Calculated properties

Task: estimate the DFT (PBEsol) result for ordered InSe0.5S0.5 (space group Pmn21).
Answer: volume of the conventional unit cell 194.8 Å³, number of atoms in the cell 8 and volume per atom 24.35 Å³

Task: estimate the DFT (r2SCAN) result for Pd2SnGe (space group Pmc21).
Answer: volume of the unit cell 143.3 Å³ and number of formula units Z 2

Task: estimate the r2SCAN+U result for the cesium uranium plutonium oxide CsUPuO6 (space group Imma).
Answer: volume of the unit cell 695.2 Å³ and number of formula units Z 4

Q: What does DFT (r2SCAN) give for Tl2Mn3Se6 (space group C2/m)?
A: The volume of the unit cell is 544.9 Å³ and the number of formula units Z is 2.